DFT results

At the r2SCAN+rVV10 level, 1L HfSe$_2$ on a Mo(100) electrode shows a unrelaxed work of separation of 2.108 J/m², a spacing of 1.813 Å, a work function of the contact of 3.915 eV and a change of vacuum level on adding the sheet of 0.881 eV. According to r2SCAN meta-GGA, LaMg$_4$Al$_2$ (Cmmm) has a width of hyperbolic range of 0.00 eV and a mean interband ε2 from 800 to 2500 nm of 37. At the r2SCAN meta-GGA level, Sc$_4$RhPd$_2$In (R$\bar{3}$m) shows a states at the Fermi level of 0.42 per eV per atom. At the r2SCAN meta-GGA level, Nb$_2$Fe$_3$Ir (P6$_3$/mmc) shows a density of 10.57 g/cm³, an energy above competing phases of 54 meV/atom, a cohesive energy of 5.87 eV/atom and a states at Fermi level of 0.87 per eV per atom. At the r2SCAN meta-GGA level, AcAl$_3$(BO$_3$)$_4$ (R32) shows an electrons per atom (filled shells, Al 3p) of 0.7, a band centre from the valence band top (filled shells, Al 3p) of -4.84 eV, an electrons per atom (filled shells, Ac 6d) of 1.0, a band centre from the valence band top (filled shells, Ac 6d) of -3.47 eV, an electrons per atom (filled shells, Ac 5f) of 0.4 and a band centre from the valence band top (filled shells, Ac 5f) of -3.03 eV. At the r2SCAN meta-GGA level, TaNbAl6 (P4/mmm) shows a formation energy of -0.43 eV per atom. At the r2SCAN shifted to the HSE06 gap level, Ba$_3$Gd$_4$O$_9$ (R32) shows an onset of direct absorption at 1 per μm of 4.75 eV, a calculated onset above band gap of 0.15 eV, an onset of direct absorption at 10 per μm of 4.94 eV, a direct absorption at 589 nm of 0.00 per μm and an efficiency of an ideal solar cell 0.5 μm thick by direct absorption of 0.0 %. According to r2SCAN meta-GGA, CaAg$_3$F$_6$ (Cmmm) has an electron effective mass of 16.00 electron masses. According to r2SCAN with HSE06 band edges, a fluorine-for-sulfur substitution in AgBi$_2$InS$_5$ (Cmc2$_1$) (Wyckoff position 4a at (0, 0.43, 0.93), chemical potentials most favourable to the defect) has a formation energy with Fermi level in mid gap of 0.56 eV. At the MACE-MPA-0 (machine-learned potential) level, ZrSn$_3$S$_5$Se$_3$ (R3m) shows an elastic constant C44 of 17.54 GPa, a Poisson's ratio (Hill average) of 0.239, a longitudinal speed of sound in a polycrystal of 3.562 km/s, a transverse speed of sound in a polycrystal of 2.085 km/s and an elastic Debye temperature of 234.0 K. At the r2SCAN+rVV10 level, C$_{15}$H$_{16}$O$_2$ (P2$_1$) shows an electron mass (along b) of 1.9 m_e and an electron mass (along [101]) of 4.8 m_e. According to rVV10, ordered PtSe$_{1.2}$Te$_{0.8}$ (P3m1) has a density of states within about 0.4 eV of the Fermi level of 0.369 states/eV per atom, a shear modulus (Hill average) of 31.37 GPa, a Young's modulus (Hill average) of 79.95 GPa, an elastic constant C11 of 148.6 GPa, an elastic constant C12 of 52.57 GPa and an elastic constant C13 of 38.46 GPa. According to GGA-PBEsol, Hf$_3$Mo$_2$Pd (P4/mmm) (in the unit cell of Nb$_3$Mo$_2$Pd) has a resistivity times mean free path, ρλ (along c) of 12.79 10⁻¹⁶ Ω m². At the r2SCAN meta-GGA level, Sc incorporated on Al or Ga sites at the Al$_{0.25}$Ga$_{0.75}$As/GaAs(001) heterojunction interface (1.56·10¹⁴ at./cm²) shows a segregation energy (from the interior of GaAs) of -0.06 eV, a segregation energy (from the interior of Al0.25Ga0.75As) of 0.01 eV, a partition energy (inside Al0.25Ga0.75As less inside GaAs) of -0.07 eV and a shift of the band offsets (Al0.25Ga0.75As less GaAs) of 0.01 eV. At the r2SCAN+rVV10 level, amorphous Ge23As20In6S51 (remark: a learned potential made the glass) shows a harmonic heat capacity (500 K) of 0.438 J/(g K) and a harmonic heat capacity (600 K) of 0.443 J/(g K). At the PET-MAD-S 1.6 (machine-learned potential) level, LuRh$_3$B$_2$ (P6/mmm) shows a volume of 12.8 Å³ per atom.